Calculated properties

## Li5TiP3 in C2/m, No. 12
r²SCAN+rVV10 results
cell volume per atom: 17 A^3/atom